Simulation summary

| crystal | space group | system | theory | remark | result | experiment |
|---|---|---|---|---|---|---|
| Nb2CN | P3m1 | - | AM05 | - | electronic DOS in a window of about ±0.2 eV centered on the Fermi energy 0.693 states/eV per atom | - |
| cubic Na₃PSe₄ | - | holes | r²SCAN + SOC | - | Seebeck coefficient at 900 K and a carrier concentration of 1e+18 cm⁻³ 706 uV/K; Seebeck coefficient at 900 K and a carrier concentration of 1e+19 cm⁻³ 508 uV/K; Seebeck coefficient at 900 K and a carrier concentration of 1e+20 cm⁻³ 314 uV/K; Seebeck coefficient at 900 K and a carrier concentration of 1e+21 cm⁻³ 145 uV/K | - |
| 2D heterostructure PtSTe/PdS₂ | - | - | r²SCAN+rVV10 with HSE06 band edges | - | barrier height for electrons going from PdS₂ to PtSTe 0.201 eV | - |
| LaNi₂PN | Cmcm, orthorhombic | - | DFT-r2SCAN | - | DOS at the Fermi level 0.62 per eV per atom | - |
| Hf6PtAl2 | P-62m | - | DFT-HSE06 | - | minimum optical phonon frequency ω_min at the Γ point (imaginary modes negative) 88.14 cm-1 | - |
| KCd₂MnBr₈ | P-1, triclinic | - | r²SCAN+U+rVV10 | - | spontaneous magnetization 0.13 T | - |
| Ce₂Rh₃Be | R-3m, rhombohedral | - | DFT-r2SCAN | - | CIELAB lightness 81; a* 0.00; yellowness (b*) 1; chroma C* 1 | - |
| SrCaSn₂O₆ | Pmn2₁, orthorhombic | - | DFT-r2SCAN | - | percentage change in lattice constant a for a volume change of 1% 0.35; percentage b-axis strain at 1% volumetric strain 0.32; % change in c per 1% change in cell volume 0.33 | - |
| W₃B₂ | Immm, orthorhombic | - | DFT-r2SCAN | - | DOS at the Fermi level 0.36 per eV per atom | - |
| C₁₀H₁₆Ga₂ | P2₁/c, monoclinic | - | r²SCAN+rVV10 | - | ⟨q_Bader⟩(Ga) 1.30 e; ⟨q_Bader⟩(C) -0.29 e; ⟨q_Bader⟩(H) 0.02 e | - |
| Au6InSb | Pmm2 | - | DFT-r2SCAN | - | calculated energy gap 0.00 eV | - |
| Ba₂AgAs | Fm-3m, cubic | - | r²SCAN+rVV10 | - | bulk modulus B 37 GPa | - |
| LaSc₂Zn₆ | P6/mmm, hexagonal | - | DFT-r2SCAN | - | avg. Bader vol. (La) 21.6 Å^3; avg. Bader vol. (Sc) 12.8 Å^3; avg. Bader vol. (Zn) 20.5 Å^3 | - |
| cubic GaSb | - | - | DFT-r2SCAN | - | unit-cell parameter a 6.134 Å; theoretical density 5.511 g/cm3; average nearest-neighbour interatomic distance 2.656 Å; mean bond length at the Sb site for 4-fold coordination 2.656 Å | a = 6.09 Å (single crystal, 300 K), density 5.6137 g/cm³ (single crystal, 298 K) |
| Sn₃S₂Cl₂ | C2/m, monoclinic | - | r²SCAN+rVV10 | - | occupation n_5s per Sn atom 1.8; DOS-weighted average of E − E_VBM over occupied Sn 5s states -5.73 eV; occupation n_5p per Sn atom 1.6; occupation n_3p per S atom 4.6; DOS-weighted average of E − E_VBM over occupied S 3p states -3.27 eV; occupation n_3p per Cl atom 5.4 | - |
| CaIr6Al12 | R-3m | - | DFT-r2SCAN | - | reflectivity at 450 nm 41 %; reflectivity at 550 nm 42 %; reflectivity at 633 nm 37 %; reflectivity at 650 nm 36 % | - |
| LaHf2Ir2 | I4/mmm | - | DFT-r2SCAN | - | imaginary part of the dielectric constant due to interband transitions at 0.5 eV 53; imaginary part of the dielectric constant due to interband transitions at 0.75 eV 28; imaginary part of the dielectric constant due to interband transitions at 1 eV 23; imaginary part of the dielectric constant due to interband transitions at 1.25 eV 22; imaginary part of the dielectric constant due to interband transitions at 1.5 eV 23; imaginary part of the dielectric constant due to interband transitions at 2 eV 22 | - |
| CaPd₄Ga₆ | P-6m2, hexagonal | Au substituting for Pd (9-fold site), 1 of 12 replaced | DFT-PBEsol | - | electronic DOS in a window of about ±0.4 eV centered on the Fermi energy 0.347 states/eV per atom | - |
| P-4m2 AlInAs2(100) [zincblende (110)] on C2/m As2Te3(201) | - | - | r²SCAN+rVV10 | - | work of separation per unit area 0.39 J m⁻²; minimum interfacial distance 2.59 Å; dipole-induced potential shift at the interface 0.19 eV | - |
| SrSi₆N₈ | Imm2, orthorhombic | - | DFT-r2SCAN | - | elastic constant C11 280 GPa; elastic constant C12 98.6 GPa; elastic constant C13 65.3 GPa; elastic constant C22 323 GPa; elastic constant C23 75.3 GPa; elastic constant C33 383 GPa | - |
| Hf₂N₂S | Immm, orthorhombic | Al substituting for Hf, at the chemical potential limit most favorable to the defect | r²SCAN with HSE06 band edges | further charges may be stable | E_f(q = +3, EF = E_VBM) 2.48 eV; E_f(q = +2, EF = E_VBM) 2.80 eV; E_f(q = +1, EF = E_VBM) 3.74 eV; E_f(q = -1, EF = E_VBM) 3.44 eV | - |
| ZnGa₂Se₄ | P-42m, tetragonal | Zn vacancy defect, at the chemical potential limit most favorable to the defect | r²SCAN with HSE06 band edges | - | defect formation enthalpy with the Fermi energy at midgap 0.79 eV | - |
| AgCuF6 | P312 | - | DFT-r2SCAN | - | minimum optical phonon frequency ω_min at the Γ point (imaginary modes negative) 137.8 cm-1 | - |
| Co₃MnO₈ | R-3m, rhombohedral | temperature: 300 K | r²SCAN+U+rVV10 | - | frequency at which the normalised accumulated lattice thermal conductivity for 100 nm crystallites reaches 50% 164 cm-1; frequency at which the normalised accumulated lattice thermal conductivity for 100 nm crystallites reaches 90% 333 cm-1 | - |
| GeSiTe₂ | R3m, rhombohedral | (0001) surface | DFT-r2SCAN | may be polar | specific surface energy 0.17 J m⁻² | - |
| Ruddlesden–Popper Na₂La₂Ti₃O₁₀ | - | CB electrons | HSE06 + SOC | - | Seebeck coefficient at 900 K and a carrier concentration of 1e+18 cm⁻³ -561 uV/K; Seebeck coefficient at 900 K and a carrier concentration of 1e+19 cm⁻³ -362 uV/K; Seebeck coefficient at 900 K and a carrier concentration of 1e+20 cm⁻³ -166 uV/K | - |
| SnGe₄S₂Te₃ | Cm, monoclinic | neutral Ge vacancy defect (site 1 of 4), simulation box of 30 atoms | DFT-HSE06 | - | calculated widest DOS gap near the Fermi level EF 0.542 eV; calculated occupied-unoccupied gap 0.000 eV | - |
| FePd2Cu | I4/mmm | (100) surface, 9.7 Å film | HISS | doubtful: it includes the strain energy of another functional's geometry | specific surface energy 1.06 J m⁻² | - |
| Rb4MnBr6 | R-3c | - | r²SCAN+U+rVV10 | - | electric field gradient (EFG) Vzz at manganese nuclei -0.038 ×10²¹ V/m²; EFG asymmetry parameter η at the Mn site 0.00; abs(CQ) for Mn 0.302 MHz; highest pure quadrupole resonance frequency of manganese 0.091 MHz; electric field gradient (EFG) Vzz at bromine nuclei 11.3 ×10²¹ V/m²; EFG asymmetry parameter η at the Br site 0.22 | - |
| ScNi4Pt | F-43m | - | DFT-r2SCAN | - | magnetic ordering (Curie) temperature 268 K; TMF 365 K; TCW 365 K; magnon band width 593 meV | - |
| MgTa₂N₄ | Cmcm, orthorhombic | holes | r²SCAN + SOC | The undoped crystal's own electrons and holes change the coefficient by 10 μV/K or more up to 10¹⁸ per cm³ at 900 K, and the second set's often at heavier doping and lower temperature too. Those values hang on the gap, and on giving electrons and holes the same relaxation time. r2SCAN usually makes a gap too narrow. HSE06 gives these bands a gap of 1.29 eV | Seebeck coefficient at 900 K and a carrier concentration of 1e+18 cm⁻³ 280 uV/K; Seebeck coefficient at 900 K and a carrier concentration of 1e+19 cm⁻³ 426 uV/K; Seebeck coefficient at 900 K and a carrier concentration of 1e+20 cm⁻³ 260 uV/K; Seebeck coefficient at 900 K and a carrier concentration of 1e+21 cm⁻³ 148 uV/K | - |
| La₄As₂N₂Se | C2/m, monoclinic | - | r²SCAN+rVV10 | - | shortest La–N bond length 2.26 Å; NN As–As separation 2.47 Å; shortest La–Se bond length 3.07 Å | - |